r²SCAN predicts that Zr67La14B19 metallic glass (remark: a learned potential made the glass; this method failed its lab check) has a total thermal conductivity at 300 K of 4.72 W m⁻¹ K⁻¹, a charge-carrier thermal conductivity at 300 K of 4.31 W m⁻¹ K⁻¹ and a vibrational thermal conductivity κ_vib (300 K) of 0.41 W m⁻¹ K⁻¹. r²SCAN predicts that Zr78Nb22 metallic glass (remark: a learned potential made the glass; this method failed its lab check) has a total thermal conductivity at 300 K of 5.99 W m⁻¹ K⁻¹, a charge-carrier thermal conductivity at 300 K of 5.37 W m⁻¹ K⁻¹ and a vibrational thermal conductivity κ_vib (300 K) of 0.63 W m⁻¹ K⁻¹.